Hg₃STe₂ in #44 was studied in PBEsol+D3(BJ), where its unit cell volume equals 371.9 Å³, its number of atoms in the cell equals 12 and its volume per atom equals 30.99 Å³. Within r²SCAN, CuMn2O3 in Immm is found to have a unit cell volume of 123.2 Å³, a number of atoms in the cell of 12 and a volume per atom of 10.27 Å³. Within GGA-PBEsol, Ta₅Fe in #12 is found to have a unit cell volume (12 atoms) of 196.2 Å³ and a volume per atom of 16.35 Å³. Within GGA-PBE, Fe₃Si in #223 is found to have a unit cell volume of 91.59 Å³ and a number of formula units Z of 2. Li₅Cr₂V₅O₁₂ in #1 was studied in r2SCAN+U, where its unit cell volume (Z = 1) equals 213.8 Å³. Within PET-MAD-S 1.6 (machine-learned potential), Hf2Ti2AlN3 in P63/mmc is found to have a unit cell volume (16 atoms) of 200.1 Å³. SrHOI in #12 was studied in GGA-PBEsol, where its unit cell volume (16 atoms) equals 369.9 Å³. Within GGA-PBEsol, Cu3Au-type PtCu₃ is found to have a unit cell volume (4 atoms) of 49.37 Å³. SiAs4Te8 in F-43m was studied in r2SCAN+rVV10, where its unit cell volume equals 1608 Å³, its number of atoms in the cell equals 52 and its volume per atom equals 30.92 Å³. Within GGA-PBEsol, Ca2PdCuAl4 in Amm2 is found to have a unit cell volume of 303.2 Å³ and a number of formula units Z of 2. Within r²SCAN, K₃LiMo₃Se₅ in #2 is found to have a unit cell volume (Z = 2) of 599.3 Å³ and a volume per atom of 24.97 Å³. Ni3Ag3Sn2 in P4mm was studied in vdW-DF-cx, where its unit cell volume (8 atoms) equals 125.5 Å³ and its volume per atom equals 15.69 Å³. Within GGA-PBEsol, MoSnS4 in Cmmm is found to have a unit cell volume of 249.4 Å³ and a number of formula units Z of 2. Li₂SnF₄ in #12 was studied in r2SCAN+rVV10, where its unit cell volume equals 171.1 Å³ and its number of formula units Z equals 2. V₂W₂CN₃ in #25 was studied in r²SCAN, where its unit cell volume equals 76.06 Å³, its number of formula units Z equals 1 and its volume per atom equals 9.508 Å³. Na₂LiZr₃Rh₃Sn₃ in #44 was studied in r²SCAN, where its unit cell volume (Z = 2) equals 422.9 Å³ and its volume per atom equals 17.62 Å³. SnSi₅ in #44 was studied in DFT-LDA, where its unit cell volume (12 atoms) equals 262.1 Å³. Within MACE-MPA-0 (machine-learned potential), Ba₂GaSbO₆ in #123 is found to have a unit cell volume (Z = 1) of 138.8 Å³. Fe₂O(SO₄)₂·8H₂O in #2 was studied in r2SCAN+U, where its unit cell volume (37 atoms) equals 396.6 Å³. Within HSE, HgZnTe₂ in #122 is found to have a unit cell volume of 511.4 Å³ and a number of formula units Z of 4. MgHf₃H₈ in #221 was studied in r²SCAN, where its unit cell volume (12 atoms) equals 102.7 Å³ and its volume per atom equals 8.560 Å³. Within GGA-PBE, FePtNi in #44 is found to have a unit cell volume of 77.79 Å³ and a number of formula units Z of 2. BaGaN in Cmcm was studied in r2SCANh, where its unit cell volume equals 271.8 Å³ and its number of formula units Z equals 4. Within MACE-MPA-0 (machine-learned potential), Hf₃Rh₃SiGe₂ in #174 is found to have a unit cell volume (Z = 1) of 148.1 Å³.